Calculated properties

| Compound | Space group | System | Method | Remark | Result | observed |
|---|---|---|---|---|---|---|
| TiFe | Pm-3m | - | B3LYP | - | lattice constant a 2.957 Å | a = 2.976 Å (bcc) |
| BiPoI | P3m1 | - | r²SCAN+rVV10 shifted to the HSE06 gap | - | refractive index at 589 nm (across c) 5.28; refractive index at 589 nm (along c) 4.43 | - |
| CaPtGa | P-6m2 | neutral B interstitial, 36-atom cell, from the pure elements | r²SCAN+SOC | doubtful: it includes the strain energy of another functional's geometry | formation energy 0.65 eV | - |
| Cd3BeTe4 | I-42m | - | r²SCAN+rVV10 | - | rms displacement along one axis at 298 K (Cd) 0.140 Å; rms displacement along one axis at 298 K (Be) 0.124 Å; rms displacement along one axis at 298 K (Te) 0.116 Å | - |
| Ba2AgAu4Ge3 | P-4m2 | - | r2SCAN meta-GGA | - | nearest neighbours (Au–Ge) 2.59 Å; nearest neighbours (Ag–Au) 2.72 Å; nearest neighbours (Ba–Ag) 3.52 Å | - |
| CaPdCu4 | Cmmm | - | r2SCAN meta-GGA | - | density 7.26 g/cm³; energy above competing phases -13 meV/atom; cohesive energy 3.89 eV/atom; states at Fermi level 0.29 per eV per atom | - |
| beta-zinc oxalate | - | V_O, Wyckoff position 4e at (0.36, 0.71, 0.64) | r²SCAN with HSE06 band edges | further charges may be stable | unpaired electrons (charge +2) 0.00; unpaired electrons (charge 0) 0.00; unpaired electrons (charge -1) 1; unpaired electrons (charge -2) 2 | - |
| amorphous La2O3-Ta2O5-GeO2 (molar ratio 33.1:24.4:42.5) | - | - | r2SCAN meta-GGA | a learned potential made the glass | static dielectric constant 17.153 | - |
| Yb2Cu4As3 | P-62m | - | r2SCAN meta-GGA | - | wavelength (dip in reflectance) 670 nm; reflectance (dip in reflectance) 35 % | - |
| C10H4Cl2N2S | P-1 | - | r²SCAN+rVV10 | - | shear modulus 6.3 GPa; Young's modulus 16.0 GPa; Poisson ratio 0.28; density 1.81 g/cm³; hydrostatic bulk modulus 12.0 GPa; universal anisotropy index 4.2 | - |
| Cu11V6O26 | P-1 | at 600 kelvin | r2SCAN meta-GGA | - | frequency below which heat is carried in 100 nm grains (50%) 55 cm-1; frequency below which heat is carried in 100 nm grains (90%) 257 cm-1 | - |
| α-mercuric iodide | - | p-type carriers | HSE06+SOC | - | Seebeck coefficient at 300 K (doping 1e+18 per cm³) 410 μV/K; Seebeck coefficient at 300 K (doping 1e+19 per cm³) 224 μV/K; Seebeck coefficient at 300 K (doping 1e+20 per cm³) 100 μV/K; Seebeck coefficient at 300 K (doping 1e+21 per cm³) 52 μV/K | - |